First-principles data

Compound, Symmetry, System, Theory, Remark, Result
Al5Ag4, "P-1, No. 2", -, r²SCAN, -, ħω_p 6.32 eV; rms electron group velocity at EF 9.23 ×10⁵ m/s; ρ0 × λ 12.2 ×10⁻¹⁶ Ω m²; lowest plasma frequency ωp 6.01 eV; largest principal plasma frequency 6.61 eV; product of resistivity and electron mean free path along the most favourable axis 11.3 ×10⁻¹⁶ Ω m²
BiMnCr2O8, Cmmm, -, r²SCAN+U, -, bulk elastic modulus 210 GPa
FeBiSr2O6, "P21/c, No. 14", -, r²SCAN+U, -, vibrational free energy at 50 K 53 meV per atom; vibrational free energy at 100 K 51 meV per atom; vibrational free energy at 200 K 39 meV per atom; vibrational free energy at 298 K 18 meV per atom; vibrational free energy at 600 K -83 meV per atom; vibrational free energy at 1000 K -275 meV per atom
Al3Pd4La2Ca, "P-4m2, No. 115", -, r²SCAN, -, imaginary part of the dielectric constant due to interband transitions at 3 eV 7.4; imaginary part of the dielectric constant due to interband transitions at 5 eV 6.1
Ir2Nb5Ta, "I4/mmm, No. 139", -, MS-PBEl, -, enthalpy of formation -0.28 eV atom⁻¹
Ga2CuNb, "P4/mmm, No. 123", -, r²SCAN, -, occupation n_4p per Ga atom 2.2; centroid of the occupied Ga 4p PDOS (EF = 0) -4.16 eV
PdLi2Rb2O4, "C2/m, No. 12", -, r²SCAN, -, average atomic basin volume of rubidium from Bader analysis 21.2 Å³; average atomic basin volume of lithium from Bader analysis 2.7 Å³; average atomic basin volume of palladium from Bader analysis 11.9 Å³; average atomic basin volume of oxygen from Bader analysis 14.1 Å³
CaGe4O9, C2, "O vacancy, site 4c at 0.22 0.67 0.4", r²SCAN with HSE06 band edges, further charges may be stable, trap level Et − Ev (2+/0) 3.04 eV; trap depth Ec − Et (2+/0) 2.12 eV
Ca2CdWO6, R3, -, PBEsol, -, polycrystalline shear modulus in the Voigt-Reuss-Hill approximation 43.69 GPa; Young's modulus (Voigt–Reuss–Hill average) 116.7 GPa; elastic stiffness c11 216.0 GPa; elastic stiffness c12 118.2 GPa; elastic stiffness c13 75.40 GPa
In3IrRh2Zr3, "P-6, No. 174", (10-10) face, LDA, -, surface energy per unit area 1.88 J/m2
InLaO3, "R-3c, No. 167", -, PBEsol, -, average high-frequency dielectric constant 4.969; polarization-averaged long-wavelength refractive index 2.229; refractive index difference ne − no -0.127
NH4CsF2, "Pnma, No. 62", -, r²SCAN, -, theoretical smallest direct gap 6.58 eV